Calculated properties

Calculations on hexagonal intermetallic CaLa3Mg5 (P-6m2, No. 187) with r2SCAN meta-GGA yield a D_calc of 3.54 g/cm3, an energy relative to competing phases of 38 meV atom⁻¹, a cohesive energy of the solid of 2.59 eV/atom and a total density of states (TDOS) at E_F of 0.88 per eV per atom.
Calculations on monoclinic CoPt2PdSi4 (cobalt platinum palladium silicide) (Pm, No. 6) with r2SCAN meta-GGA yield a D_calc of 9.848 g/cm3, an average nearest-neighbor distance of 2.358 Å, a unit cell dimension a of 5.415 Å, a lattice parameter b of 3.500 Å, a unit-cell parameter c of 5.942 Å and an angle between the a and c axes of the conventional cell of 90.45 degrees.
With r2SCAN+U+rVV10, we obtain for cubic Ni6CrO8 (nickel chromium oxide) (Fm-3m, No. 225) a D_calc of 6.16 g/cm3 and an energy relative to competing phases of 49 meV atom⁻¹.
Calculations on tetragonal Sm2ErSi2 (samarium erbium silicide) (P4/mbm, No. 127) with r2SCAN meta-GGA yield a D_calc of 7.12 g/cm3, an energy relative to competing phases of -18 meV atom⁻¹ and a total density of states (TDOS) at E_F of 0.62 per eV per atom.
With r2SCAN meta-GGA, we obtain for monoclinic ordered Mo0.5W0.5Au5 (C2/m, No. 12) a D_calc of 17.80 g/cm3, an average nearest-neighbor distance of 2.811 Å, a unit cell dimension a of 8.661 Å, a lattice parameter b of 8.140 Å, a unit-cell parameter c of 6.333 Å and an angle between the a and c axes of the conventional cell of 109.9 degrees.
With r2SCAN meta-GGA, we obtain for amorphous W66Ni34 (remark: a learned potential made the glass) a material density of 16.394 g/cm3, a CN_avg of 12.453, a mean bond distance of 2.739 Å and an energy of formation from the elements of 0.280 eV/atom.
With r2SCAN meta-GGA, we obtain for Ho2Ti2O7 pyrochlore a D_calc of 7.03 g/cm3 and an energy relative to competing phases of 14 meV atom⁻¹. In the lab, it shows a density of 6940 kg/m³.
With DFT (PBEsol), we obtain for W4C3 (R3m) a D_calc of 16.52 g/cm3, an average nearest-neighbor distance of 2.141 Å, a unit cell dimension a of 2.982 Å, a unit-cell parameter c of 30.21 Å and an avg. 1NN shell distance (W site) of 2.154 Å.
Calculations on monoclinic FeScTaO5 (iron scandium tantalum oxide) (P21, No. 4) with r2SCAN+U yield a D_calc of 5.83 g/cm3.
With r2SCAN+rVV10, we obtain for rhombohedral Si3As2Se3 (R-3m, No. 166) a D_calc of 4.60 g/cm3, an energy relative to competing phases of 256 meV atom⁻¹, a cohesive energy of the solid of 3.66 eV/atom and a total density of states (TDOS) at E_F of 0.24 per eV per atom.
Calculations on amorphous Hf–Si–Ta–O (17.4 at.% Hf, 7.7 at.% Si, 7.1 at.% Ta and 67.8 at.% O) with r2SCAN+rVV10 (remark: a learned potential made the glass) yield a material density of 7.087 g/cm3, an E-modulus of 107.505 GPa, a mean cation coordination number of 5.562, a mean bond distance of 1.982 Å and an energy of formation from the elements of -3.346 eV/atom.
Calculations on amorphous Ge–Ti–Zr–O (16.7 at.% Ge, 8.7 at.% Ti, 8 at.% Zr and 66.7 at.% O) with r2SCAN+rVV10 (remark: a learned potential made the glass) yield a material density of 4.375 g/cm3, an E-modulus of 84.347 GPa, a mean cation coordination number of 5.015, a mean bond distance of 1.916 Å and an energy of formation from the elements of -2.574 eV/atom.
With r2SCAN+rVV10, we obtain for amorphous Ta59Y27Hf7Zr7 oxide (remark: a learned potential made the glass) a material density of 7.473 g/cm3, an E-modulus of 109.490 GPa, a mean cation coordination number of 6.300, a mean bond distance of 2.111 Å and an energy of formation from the elements of -3.347 eV/atom.
Calculations on Ni7(TeO3)6Cl2 (R-3) with r2SCAN+U yield a D_calc of 5.22 g/cm3 and an energy relative to competing phases of -2 meV atom⁻¹.
With r2SCAN+U, we obtain for monoclinic MgMn2Fe2(PO4)4 (Pm, No. 6) a D_calc of 3.52 g/cm3.
With r2SCAN+rVV10, we obtain for amorphous Al–Hf–O–N (21.4 at.% Al, 19.8 at.% Hf, 32.9 at.% O and 25.9 at.% N) (remark: a learned potential made the glass) a material density of 6.869 g/cm3, an E-modulus of 171.757 GPa, a mean cation coordination number of 5.016, a mean bond distance of 2.009 Å and an energy of formation from the elements of -2.553 eV/atom.